Q: What does r2SCAN+rVV10 shifted to the HSE06 gap give for GeSb$_4$S$_7$ [P$\bar{3}$m1, No. 164]?
A: The calculated onset–gap separation (E$_{onset}$ − E$_{gap}$) is 0.37 eV, the photon energy at which the direct absorption coefficient reaches 10 μm⁻¹ is 1.52 eV, the linear absorption coefficient (direct transitions, 589 nm) is 33 per μm and the ideal solar cell efficiency η (thickness L = 0.5 μm, direct absorption) is 20.7 %.

Task: estimate the r2SCAN+rVV10 shifted to the HSE06 gap result for RbHoSnTe$_3$ [P2$_1$/m, No. 11] (remark: 4f levels left out).
Answer: calculated onset–gap separation (E$_{onset}$ − E$_{gap}$) 0.12 eV, photon energy at which the direct absorption coefficient reaches 10 μm⁻¹ 1.77 eV and ideal solar cell efficiency η (thickness L = 0.5 μm, direct absorption) 29.4 %

Q: What does r2SCAN+rVV10 shifted to the HSE06 gap give for C$_{14}$H$_8$O$_2$N$_2$Br$_2$ [P$\bar{1}$, No. 2]?
A: The calculated onset–gap separation (E$_{onset}$ − E$_{gap}$) is 0.79 eV, the photon energy at which the direct absorption coefficient reaches 10 μm⁻¹ is 2.26 eV, the linear absorption coefficient (direct transitions, 589 nm) is 0.00 per μm and the ideal solar cell efficiency η (thickness L = 0.5 μm, direct absorption) is 7.9 %.

Task: estimate the r2SCAN+U+rVV10 shifted to the HSE06 gap result for ZrTiBr$_4$ [Cm, No. 8].
Answer: calculated onset–gap separation (E$_{onset}$ − E$_{gap}$) 0.02 eV, photon energy at which the direct absorption coefficient reaches 10 μm⁻¹ 1.12 eV, linear absorption coefficient (direct transitions, 589 nm) 27 per μm and ideal solar cell efficiency η (thickness L = 0.5 μm, direct absorption) 32.0 %

Q: What does r2SCAN+U+rVV10 shifted to the HSE06 gap give for CsGeVI6 [C2]?
A: The calculated onset–gap separation (E$_{onset}$ − E$_{gap}$) is 0.05 eV, the photon energy at which the direct absorption coefficient reaches 10 μm⁻¹ is 2.55 eV, the linear absorption coefficient (direct transitions, 589 nm) is 1.1 per μm and the ideal solar cell efficiency η (thickness L = 0.5 μm, direct absorption) is 15.3 %.

Q: What does r2SCAN shifted to the HSE06 gap give for rhombohedral KZn4AsP2 [R-3m, No. 166]?
A: The calculated onset–gap separation (E$_{onset}$ − E$_{gap}$) is 0.28 eV, the photon energy at which the direct absorption coefficient reaches 10 μm⁻¹ is 2.30 eV, the linear absorption coefficient (direct transitions, 589 nm) is 2.2 per μm and the ideal solar cell efficiency η (thickness L = 0.5 μm, direct absorption) is 22.5 %.

Q: What does r2SCAN shifted to the HSE06 gap give for Tl$_2$CrTi$_2$S$_6$ [P$\bar{1}$, No. 2]?
A: The calculated onset–gap separation (E$_{onset}$ − E$_{gap}$) is 0.05 eV, the photon energy at which the direct absorption coefficient reaches 10 μm⁻¹ is 1.70 eV and the ideal solar cell efficiency η (thickness L = 0.5 μm, direct absorption) is 30.3 %.

Q: What does r2SCAN+rVV10 shifted to the HSE06 gap give for SnTe$_2$ (tin ditelluride) [I$\bar{4}$2d, No. 122]?
A: The calculated onset–gap separation (E$_{onset}$ − E$_{gap}$) is 0.67 eV, the photon energy at which the direct absorption coefficient reaches 10 μm⁻¹ is 1.85 eV, the linear absorption coefficient (direct transitions, 589 nm) is 36 per μm and the ideal solar cell efficiency η (thickness L = 0.5 μm, direct absorption) is 15.4 %.

Task: estimate the r2SCAN shifted to the HSE06 gap result for YBi$_2$NpO$_8$ [Cmmm, No. 65].
Answer: calculated onset–gap separation (E$_{onset}$ − E$_{gap}$) 0.83 eV, photon energy at which the direct absorption coefficient reaches 10 μm⁻¹ 2.73 eV, linear absorption coefficient (direct transitions, 589 nm) 0.49 per μm and ideal solar cell efficiency η (thickness L = 0.5 μm, direct absorption) 14.0 %

Q: What does r2SCAN+U shifted to the HSE06 gap give for Ag$_2$NiGaF$_8$ [P2/m, No. 10]?
A: The calculated onset–gap separation (E$_{onset}$ − E$_{gap}$) is 0.18 eV, the photon energy at which the direct absorption coefficient reaches 10 μm⁻¹ is 0.75 eV and the linear absorption coefficient (direct transitions, 589 nm) is 0.44 per μm.

Task: estimate the r2SCAN+rVV10 shifted to the HSE06 gap result for Ca3SnSe4 [P4/mmm].
Answer: calculated onset–gap separation (E$_{onset}$ − E$_{gap}$) 0.00 eV, photon energy at which the direct absorption coefficient reaches 10 μm⁻¹ 1.50 eV, linear absorption coefficient (direct transitions, 589 nm) 27 per μm and ideal solar cell efficiency η (thickness L = 0.5 μm, direct absorption) 21.0 %

Q: What does r2SCAN+rVV10 shifted to the HSE06 gap give for BaMg$_2$Sb$_2$ [P$\bar{3}$m1, No. 164]?
A: The calculated onset–gap separation (E$_{onset}$ − E$_{gap}$) is 0.79 eV, the photon energy at which the direct absorption coefficient reaches 10 μm⁻¹ is 2.23 eV, the linear absorption coefficient (direct transitions, 589 nm) is 0.00 per μm and the ideal solar cell efficiency η (thickness L = 0.5 μm, direct absorption) is 11.0 %.